Calculated properties

When 3R beta-CCuNS (R3m) is calculated with r2SCAN, the thermal expansion coefficient along the a axis at 300 K is 23.0 ×10⁻⁶ K⁻¹, the thermal expansion coefficient along the b axis at 300 K is 23.0 ×10⁻⁶ K⁻¹ and the axial thermal expansivity αc at 300 K is -5.8 ×10⁻⁶ K⁻¹.